Computed values

compound; space group; functional; 298.15 K entropy [J/(mol K)]
PdHg2; P4/mmm; PBEsol; 149.76